DFT (PBEsol) predicts that trigonal Si2Sn (P3m1) has a unit-cell volume (Z = 2) of 146.8 Å³ and a volume per atom of 24.47 Å³.